Simulation summary

Calculations on ZrPd2Zn3 in P6/mmm with r2SCAN meta-GGA yield a formation energy relative to the convex hull of 17 meV atom⁻¹, a cohesion energy of 3.58 eV atom⁻¹, a density of states at the Fermi energy of 0.60 per eV per atom, a band value of the electronic specific heat coefficient of 8.52 mJ/(mol K²) and a crystallographic density D_x of 8.73 g/cm³. Calculations on Ag5Al5BaSr in Amm2 with r2SCAN meta-GGA yield a formation energy relative to the convex hull of 6 meV atom⁻¹, a cohesion energy of 3.30 eV atom⁻¹, a density of states at the Fermi energy of 0.35 per eV per atom, a band value of the electronic specific heat coefficient of 10.0 mJ/(mol K²) and a crystallographic density D_x of 5.73 g/cm³. Calculations on In5RuSc in P4/mmm with r2SCAN meta-GGA yield a formation energy relative to the convex hull of 24 meV atom⁻¹, a cohesion energy of 3.50 eV atom⁻¹, a density of states at the Fermi energy of 0.42 per eV per atom, a band value of the electronic specific heat coefficient of 6.86 mJ/(mol K²) and a crystallographic density D_x of 7.82 g/cm³. With r2SCAN meta-GGA, we obtain for AgInZn in P3m1 a formation energy relative to the convex hull of 127 meV atom⁻¹, a cohesion energy of 2.18 eV atom⁻¹, a density of states at the Fermi energy of 0.33 per eV per atom, a band value of the electronic specific heat coefficient of 2.31 mJ/(mol K²) and a crystallographic density D_x of 8.38 g/cm³.